DFT results

formula; symmetry; case; theory; remark; result
FeRh7; Fm-3m; -; r2SCAN meta-GGA; -; "unscreened Drude plasma frequency ħω_p 6.36 eV; smallest principal Drude plasma energy ħω_p 6.06 eV; position of the lowest plasmon resonance 9.07 eV; localized surface plasmon resonance quality factor −ε1/ε2 at 633 nm 1.0; absorptance averaged over the solar spectrum in the opaque limit 19 %; luminous transmittance of a 10 nm thick film 11 %"
hexagonal Fe3Sb; #194; (10-10) surface; r2SCAN meta-GGA; -; electron work function 4.52 eV
orthorhombic Al10Ru2U; #63; -; r2SCAN meta-GGA; -; "mean net atomic charge of U from Bader analysis 1.20 e; mean net atomic charge of Ru from Bader analysis -5.20 e; mean net atomic charge of Al from Bader analysis 0.92 e"
Li2In2SiSe6; Cc; -; r²SCAN+rVV10; -; single-crystal elastic constant C46 -1.4 GPa
wurtz-stannite MgCu2SiSe4; -; P_Si center; r²SCAN with HSE06 band edges; -; "(1+/0) donor level above the valence band 1.06 eV; (1+/0) donor level below the conduction band 1.04 eV; (0/1-) acceptor level above the valence band 1.50 eV; (0/1-) acceptor level below the conduction band 0.60 eV"
orthorhombic HfO2 (hafnium oxide); #29; Li_i center; HSE06 hybrid DFT; further charges may be stable; "ZPL energy for hole capture by the 0 charge state 5.33 eV; lattice relaxation energy for hole capture by the 0 charge state 1.33 eV; average vibrational quantum for hole capture by a center of charge 0 57 meV; lower-bound estimate of the Huang–Rhys parameter S for hole trapping in charge state 0 23.2; classical hole capture barrier from the configuration coordinate diagram (initial charge 0) 3.02 eV; peak photon energy emitted if hole capture by the 0 charge state is radiative 4.01 eV"
GeTe(110) [Fm-3m]/Bi2O2Se(103) [I4/mmm]; -; -; r²SCAN+rVV10 with HSE06 band edges; -; "VBO (film relative to the substrate) 1.64 eV; CBO (film relative to the substrate) 0.969 eV"
tetragonal GaPd7P2Te2; #139; -; r2SCAN meta-GGA; -; "occupation n_4d per Pd atom 9.2; occupied Pd 4d band center relative to the Fermi level -3.44 eV; occupation n_4s per Ga atom 1.3; occupied Ga 4s band center relative to the Fermi level -6.39 eV; occupation n_4p per Ga atom 2.0; occupied Ga 4p band center relative to the Fermi level -3.84 eV"
AlGeP; P3m1; -; G0W0@r²SCAN (with r²SCAN's spin-orbit coupling added); -; "theoretical minimum direct band gap (G0W0+SOC) 1.86 eV; theoretical ΔEg (direct minus fundamental, SOC-corrected G0W0) 0.46 eV"
In3GaAl2P6; C222; -; HSE06 hybrid DFT; -; theoretical band gap 2.28 eV
tetragonal AlRbTe2; #140; (110) surface, against: water; G0W0@r²SCAN, with the vacuum from r²SCAN; -; "surface G0W0 ionization potential 4.36 eV; surface G0W0 electron affinity 0.94 eV"
monoclinic MnAgKBr5; #15; -; r²SCAN+U+rVV10; -; "electric field gradient Vzz at K 1.32 ×10²¹ V/m²; EFG asymmetry parameter η at the K site 0.55; magnitude of e²qQ/h at the K site 1.93 MHz; highest nuclear quadrupole resonance frequency of potassium 1.01 MHz; electric field gradient Vzz at Ag -6.19 ×10²¹ V/m²; EFG asymmetry parameter η at the Ag site 0.63"
orthorhombic PtMgO3; #63; -; r2SCAN meta-GGA; -; r2SCAN gap without SOC 2.00 eV
trigonal Bi3Sn2Cu; #143; -; r²SCAN+rVV10; -; magnetic moment per atom 0.00 μB/atom
orthorhombic Pt2Ta; #71; under 12 GPa pressure; HSEsol; -; "DOS within ~0.2 eV of EF 0.379 states/eV per atom; average vF 8.142 10⁵ m/s"
monoclinic CaLi2Rb2Br6; #12; -; r²SCAN+rVV10; -; "m*h,b 1.4 mₑ; effective hole mass along a direction tilted 12° from the c axis 1.9 mₑ; hole mass 12° off the bc-plane normal 22 mₑ"
triclinic Re2MoNaO6; #2; -; r2SCAN meta-GGA; -; formation energy from the elements -1.79 eV atom⁻¹
Pd4Au3Sn2; C2/m; -; r2SCAN meta-GGA; -; "electric field gradient Vzz at Sn 8.68 ×10²¹ V/m²; EFG asymmetry parameter η at the Sn site 0.65"
ZrAl3-type InPd3; #139; -; r2SCAN meta-GGA; -; "reflectance (λ = 450 nm) 57 %; reflectance (λ = 550 nm) 65 %; reflectance (λ = 633 nm) 68 %; reflectance (λ = 650 nm) 68 %"
monoclinic V3LaSb4; #8; -; r2SCAN meta-GGA; -; formation energy from the elements -0.50 eV atom⁻¹
cubic GaInV6; #200; -; r2SCAN meta-GGA; -; largest spin magnetic moment in an atom-centered sphere 1.38 μ_B
hexagonal MnS2 (manganese disulfide); #186; uudd state; HSE06 hybrid DFT; -; magnetic moment per atom 0.00 μB/atom
monoclinic Al7InN8; #8; O_N center, 4b site (0.03, 0.27, 0.19), in equilibrium with the compound's decomposition products; r²SCAN with HSE06 band edges; further charges may be stable; defect formation energy at mid-gap 0.42 eV
tetragonal Zn2La3Ca; #123; -; r2SCAN meta-GGA; -; "single-crystal elastic constant C11 58.9 GPa; single-crystal elastic constant C12 26.8 GPa; single-crystal elastic constant C13 20.7 GPa; single-crystal elastic constant C33 34.1 GPa; single-crystal elastic constant C44 23.6 GPa; single-crystal elastic constant C66 27.5 GPa"